Computed values

Calculations on Fe$_4$ZrP$_2$ (space group P4$_2$/mnm) with r2SCAN yield a distance to the convex hull of 0.0 meV per atom, an atomisation energy per atom of 5.06 eV/atom, an electronic DOS g(E$_F$) of 0.54 per eV per atom, an unenhanced Sommerfeld coefficient γ of 8.96 mJ/(mol K²) and a calculated density of 6.96 g/cc.

With PBEsol+DMFT, we obtain for Heusler AlNi$_2$Ta (-0.5% biaxial strain parallel to (001)) a linear specific heat coefficient γ of 5.488 mJ/(mol K²). Measurements on unstrained AlNi2Ta (Heusler, Fm-3m) find a Sommerfeld coefficient of 10.008 mJ/(mol K²).

With r²SCAN+rVV10, we obtain for amorphous (In$_2$O$_3$)$_{0.394}$(Ga$_2$O$_3$)$_{0.181}$(SnO$_2$)$_{0.283}$(ZnO)$_{0.142}$ (remark: a learned potential made the glass) a phonon entropy S$_{ph}$ (T = 300 K) of 2.56 k_B per atom and a ZPE of 64.1 meV per atom.

With r2SCAN, we obtain for Zn$_5$Ni$_4$Ti (space group P4/mmm) a distance to the convex hull of 58 meV per atom, an atomisation energy per atom of 3.31 eV/atom, an electronic DOS g(E$_F$) of 0.44 per eV per atom, an unenhanced Sommerfeld coefficient γ of 10.4 mJ/(mol K²) and a calculated density of 8.22 g/cc.

With r2SCAN, we obtain for SnInY$_4$N$_2$ (space group P-6m2) a distance to the convex hull of 118 meV per atom, an atomisation energy per atom of 5.22 eV/atom, an electronic DOS g(E$_F$) of 0.43 per eV per atom, an unenhanced Sommerfeld coefficient γ of 8.08 mJ/(mol K²), a calculated density of 6.10 g/cc and a spin-orbit-corrected formation energy per atom of -1.254 eV/atom.

Calculations on ZrTi2NiPd3As4 (space group Pm) with r2SCAN yield a distance to the convex hull of 13 meV per atom, an atomisation energy per atom of 4.76 eV/atom, an electronic DOS g(E$_F$) of 0.16 per eV per atom, an unenhanced Sommerfeld coefficient γ of 4.2 mJ/(mol K²) and a calculated density of 7.82 g/cc.

With r2SCAN, we obtain for YCe$_3$S$_4$ (space group Pm-3m) a distance to the convex hull of 22 meV per atom, an atomisation energy per atom of 5.79 eV/atom, an electronic DOS g(E$_F$) of 0.83 per eV per atom, an unenhanced Sommerfeld coefficient γ of 15.76 mJ/(mol K²) and a calculated density of 5.61 g/cc.

Calculations on Zn$_3$Mg$_2$Sr$_2$ (space group C2/m) with r2SCAN yield a distance to the convex hull of 86 meV per atom, an atomisation energy per atom of 1.74 eV/atom, an electronic DOS g(E$_F$) of 0.44 per eV per atom, an unenhanced Sommerfeld coefficient γ of 7.28 mJ/(mol K²) and a calculated density of 3.94 g/cc.

Calculations on magnesium gallium vanadium oxide (MgGaVO4) (space group P4122) with r²SCAN+U yield a lattice vibrational entropy at 50 K of 2.8 J/(mol K), a lattice vibrational entropy at 100 K of 16.1 J/(mol K), a lattice vibrational entropy at 200 K of 59.5 J/(mol K), a lattice vibrational entropy at 298 K of 103.6 J/(mol K), a lattice vibrational entropy at 600 K of 205.8 J/(mol K) and a lattice vibrational entropy at 1000 K of 289.8 J/(mol K).

Calculations on Fe$_6$ZrGe$_6$ (space group P6/mmm) with r2SCAN yield a lattice vibrational entropy at 50 K of 21 J/(mol K), a lattice vibrational entropy at 100 K of 103 J/(mol K), a lattice vibrational entropy at 200 K of 264 J/(mol K), a lattice vibrational entropy at 298 K of 380 J/(mol K), a lattice vibrational entropy at 600 K of 597 J/(mol K) and a lattice vibrational entropy at 1000 K of 760 J/(mol K).

Calculations on Ga$_3$VTi$_2$ (space group Immm) with r2SCAN yield a distance to the convex hull of 60 meV per atom, an atomisation energy per atom of 4.16 eV/atom, an electronic DOS g(E$_F$) of 0.50 per eV per atom, an unenhanced Sommerfeld coefficient γ of 7.02 mJ/(mol K²) and a calculated density of 6.28 g/cc.

With r2SCAN, we obtain for Pd$_2$GdSi$_2$ (space group I4/mmm) a lattice vibrational entropy at 50 K of 17.0 J/(mol K), a lattice vibrational entropy at 100 K of 55.0 J/(mol K), a lattice vibrational entropy at 200 K of 118.0 J/(mol K), a lattice vibrational entropy at 298 K of 162.0 J/(mol K), a lattice vibrational entropy at 600 K of 245.0 J/(mol K) and a lattice vibrational entropy at 1000 K of 308.0 J/(mol K).

Calculations on PdZr$_3$Hf$_3$Sb$_2$ (space group P-62m) (+1.5% biaxial strain parallel to (0001)) with PBEsol+DMFT yield a linear specific heat coefficient γ of 12.249 mJ/(mol K²).

Calculations on Zn$_3$Mo (space group Cmmm) with r2SCAN yield a distance to the convex hull of 110 meV per atom, an atomisation energy per atom of 2.48 eV/atom, an electronic DOS g(E$_F$) of 0.16 per eV per atom, an unenhanced Sommerfeld coefficient γ of 1.56 mJ/(mol K²) and a calculated density of 8.41 g/cc.

With r2SCAN, we obtain for ZrPdKF$_7$ (space group Pnna) a lattice vibrational entropy at 50 K of 29 J/(mol K), a lattice vibrational entropy at 100 K of 89 J/(mol K), a lattice vibrational entropy at 200 K of 195 J/(mol K), a lattice vibrational entropy at 298 K of 275 J/(mol K), a lattice vibrational entropy at 600 K of 436 J/(mol K) and a lattice vibrational entropy at 1000 K of 560 J/(mol K).

Calculations on VCa$_4$F$_{10}$ (space group C2/m) with r²SCAN+U yield a lattice vibrational entropy at 50 K of 12 J/(mol K), a lattice vibrational entropy at 100 K of 70 J/(mol K), a lattice vibrational entropy at 200 K of 220 J/(mol K), a lattice vibrational entropy at 298 K of 342 J/(mol K), a lattice vibrational entropy at 600 K of 584 J/(mol K) and a lattice vibrational entropy at 1000 K of 771 J/(mol K).